Calculated properties

MACE-MPA-0+D3(BJ) (machine-learned potential) gives O7 V2 Y2 in C2/m a unit cell volume of 324.0 Å³ and a number of formula units Z of 2.